Computed values

According to r2SCAN, BaZnMoF7 (space group P21/c) has a unit cell volume of 553.6 Å³ and a number of formula units Z of 4.
At the CHGNet 0.3.0 (machine-learned potential) level, SnO2 (space group C2, #5) shows a unit cell volume (Z = 8) of 652.5 Å³.
At the HSE06 level, rhombohedral KNbO3 (space group R3m) shows a unit cell volume (hexagonal axes, Z = 3) of 194.5 Å³.
According to PBEsol, β-SrCN2 has a unit cell volume (hexagonal axes, Z = 3) of 203.2 Å³.
According to PBEsol, CdMgSe2 (space group P21/m, #11) has a unit cell volume of 193.6 Å³ and a number of formula units Z of 2.
At the PBE level, Zn2MgO3 (space group Imm2, #44) shows a unit cell volume (12 atoms) of 147.7 Å³.
At the PBEsol+D3 level, Sr2CaSbCl3 (space group P4/mmm) shows a unit cell volume of 224.7 Å³ and a number of atoms in the cell of 7.
According to PBEsol, BaSrCl4 (space group P4/mmm) has a unit cell volume of 177.0 Å³ and a number of formula units Z of 1.
At the r²SCAN+rVV10 level, In2O (space group P-3m1, #164) shows a unit cell volume (3 atoms) of 59.10 Å³.
At the r2SCAN level, ZnLu2S4 (space group Fd-3m, #227) shows a unit cell volume (Z = 8) of 1254 Å³.
At the PBE level, Mg5S4Te (space group I-4m2, #119) shows a unit cell volume of 500.4 Å³ and a number of formula units Z of 2.
At the PBEsol level, In4NSb3 (space group Cm, #8) shows a unit cell volume of 459.0 Å³, a number of atoms in the cell of 16 and a volume per atom of 28.69 Å³.